## SnCu$_4$ (I4/m, no. 87)
optB86b-vdW results
unit cell volume (10 atoms): 137.0 Å³
volume per atom: 13.70 Å³

## ThBC (Cmcm)
r2SCAN+rVV10 results
volume of the conventional unit cell (12 atoms): 175.0 Å³
volume per atom: 14.58 Å³

## ZrMn$_2$Li$_3$Se$_6$ (C2/m, no. 12)
r²SCAN results
cell volume V (24 atoms): 480.2 Å³

## VMo (Pm-3m, no. 221)
DFT-LDA results
volume of the conventional unit cell: 27.32 Å³
number of formula units Z: 1